Within PET-MAD-S 1.6 (machine-learned potential), omega-phase Ti (under uniaxial strain of -1.2% in the [1$\bar{1}$00] direction) is found to have a lowest optical phonon at the zone centre (negative if imaginary) of 141.9 cm⁻¹. Within hybrid DFT (HSE06), tetragonal Ag$_{2}$CuGeS$_{4}$ in #82 is found to have a lowest optical phonon at the zone centre (negative if imaginary) of 49.81 cm⁻¹. Within MACE-MPA-0 (machine-learned potential), orthorhombic Ba$_{2}$CuO$_{3}$ in #71 ((001)-plane biaxial strain: +1.5%, cell clamped out of plane) is found to have a lowest optical phonon at the zone centre (negative if imaginary) of 80.65 cm⁻¹. Within DFT (r2SCAN), Ba3SeO6 in R-3 is found to have a lowest optical phonon at the zone centre (negative if imaginary) of 56.01 cm⁻¹. Ge4As7N in R3 (on the lattice of Si4As7N) was studied in DFT (r2SCAN), where its lowest optical phonon at the zone centre (negative if imaginary) equals 48.67 cm⁻¹. trigonal Pd$_{2}$In$_{3}$ in #164 was studied in PET-OMat-S (machine-learned potential), where its lowest optical phonon at the zone centre (negative if imaginary) equals 75.83 cm⁻¹. Within DFT (PBEsol), orthorhombic NaBiSn$_{2}$O$_{6}$ in #44 is found to have a lowest optical phonon at the zone centre (negative if imaginary) of -50.24 cm⁻¹, a mean electronic relative permittivity of 5.305 and a long-wavelength refractive index (mean over directions) of 2.303. Within DFT (r2SCAN), tetragonal ScYN$_{2}$ in #99 is found to have a lowest optical phonon at the zone centre (negative if imaginary) of 55.51 cm⁻¹. ZrFe4Au in F-43m (-1.5% biaxial strain in the (001) plane) was studied in EAM (force field), where its lowest optical phonon at the zone centre (negative if imaginary) equals 131.8 cm⁻¹. orthorhombic Mo$_{2}$PtNi in #47 was studied in BEEF-vdW, where its lowest optical phonon at the zone centre (negative if imaginary) equals 116.2 cm⁻¹. Within PET-OMAD-S (machine-learned potential), trigonal W$_{3}$TiV$_{2}$C$_{6}$ in #156 is found to have a lowest optical phonon at the zone centre (negative if imaginary) of 57.07 cm⁻¹. tetragonal Ni$_{2}$AuCu$_{3}$ in #123 was studied in hybrid DFT (HSE06), where its lowest optical phonon at the zone centre (negative if imaginary) equals 93.08 cm⁻¹. Within SevenNet-l3i5 (machine-learned potential), tetragonal ZrNi$_{2}$B$_{2}$ in #139 is found to have a lowest optical phonon at the zone centre (negative if imaginary) of 172.3 cm⁻¹. Within PET-OMat-S (machine-learned potential), B5P2BiSb2 in R3m is found to have a lowest optical phonon at the zone centre (negative if imaginary) of 60.26 cm⁻¹. Within DFT (PBEsol), orthorhombic YNi$_{4}$Ga in #65 is found to have a lowest optical phonon at the zone centre (negative if imaginary) of 110.2 cm⁻¹, an electron-phonon coupling constant λ of 0.165 and an electrons' mean free path at 300 K of 11.94 nm. Within rVV10, trigonal Pb$_{2}$CdI$_{6}$ in #162 (1.5 GPa) is found to have a lowest optical phonon at the zone centre (negative if imaginary) of 13.62 cm⁻¹. tetragonal Ba$_{2}$RuRhSn$_{2}$ in #115 was studied in DFT (r2SCAN), where its lowest optical phonon at the zone centre (negative if imaginary) equals 65.58 cm⁻¹. Within DFT (PBEsol), orthorhombic BaZnOS in #63 is found to have a lowest optical phonon at the zone centre (negative if imaginary) of 70.31 cm⁻¹, a mean lattice thermal conductivity at 300 K of 2.870 W/(m K) and a mean lattice thermal conductivity at 300 K with a single isotope of each element of 2.887 W/(m K). Within DFT (PBEsol), rhombohedral Al$_{5}$PSb$_{4}$ in #160 (1.5 GPa) is found to have a lowest optical phonon at the zone centre (negative if imaginary) of 36.71 cm⁻¹, a mean lattice thermal conductivity at 300 K of 18.91 W/(m K), a lattice thermal conductivity across the c axis at 300 K of 20.58 W/(m K) and a mean lattice thermal conductivity at 300 K with a single isotope of each element of 19.15 W/(m K). tetragonal Ta$_{2}$Cu in #139 was studied in HSE12s, where its lowest optical phonon at the zone centre (negative if imaginary) equals 98.64 cm⁻¹. Within hybrid DFT (HSE06), trigonal InAl$_{5}$AsSb$_{5}$ in #156 (ε$_{biax}$ = -1.5% in the (11$\bar{2}$0) plane) is found to have a lowest optical phonon at the zone centre (negative if imaginary) of 32.15 cm⁻¹. Within SevenNet-l3i5 (machine-learned potential), hexagonal Ti$_{2}$CAs in #194 (remark: doubtful: it relaxed to a cell whose proportions differ from the given one's by over 8%) is found to have a lowest optical phonon at the zone centre (negative if imaginary) of 90.00 cm⁻¹. Within r2SCAN+rVV10, tetradymite (Bi$_{2}$Te$_{2}$S) (+2.25% shear deformation between [1$\bar{1}$00] and [0001]) is found to have a lowest optical phonon at the zone centre (negative if imaginary) of 35.30 cm⁻¹. Cs2LiAlCl6 in Fm-3m (+1.5% biaxial strain in the (111) plane) was studied in vdW-DF-cx, where its lowest optical phonon at the zone centre (negative if imaginary) equals 61.09 cm⁻¹. Within DFT (PBEsol), monoclinic KLaTi$_{2}$O$_{6}$ in #12 (under uniaxial strain of -1% in the [010] direction) is found to have a lowest optical phonon at the zone centre (negative if imaginary) of 42.12 cm⁻¹, a mean electronic relative permittivity of 3.768 and a long-wavelength refractive index (mean over directions) of 1.941. rhombohedral Mg$_{3}$Zr$_{2}$ in #166 (ε$_{biax}$ = +1% in the (0001) plane) was studied in PET-MAD-S 1.6 (machine-learned potential), where its lowest optical phonon at the zone centre (negative if imaginary) equals 57.21 cm⁻¹. Ti2RuSi2 in Immm (-0.8% biaxial strain in the (001) plane) was studied in DFT (r2SCAN), where its lowest optical phonon at the zone centre (negative if imaginary) equals 151.5 cm⁻¹. Within DFT (PBEsol), orthorhombic BeCd$_{2}$Zn$_{2}$S$_{5}$ in #44 is found to have a lowest optical phonon at the zone centre (negative if imaginary) of 45.29 cm⁻¹, a mean electronic relative permittivity of 6.118 and a long-wavelength refractive index (mean over directions) of 2.474. Within SevenNet-l3i5 (machine-learned potential), tetragonal NbRhIr$_{2}$ in #123 is found to have a lowest optical phonon at the zone centre (negative if imaginary) of 84.31 cm⁻¹. tetragonal IrNiSn$_{4}$ in #123 was studied in HISS, where its lowest optical phonon at the zone centre (negative if imaginary) equals 84.86 cm⁻¹. Within hybrid DFT (HSE06), orthorhombic Sr$_{2}$SnO$_{4}$ in #64 (5 GPa) is found to have a lowest optical phonon at the zone centre (negative if imaginary) of 31.88 cm⁻¹. Within DFT (PBEsol), tetragonal Ag$_{2}$CuRu in #119 is found to have a lowest optical phonon at the zone centre (negative if imaginary) of 132.9 cm⁻¹.